Computed values

tetragonal Li₂BeSnS₄ (space group I4̄), on the lattice of Li2BeSnSe4 by PBEsol → low-frequency dielectric constant 9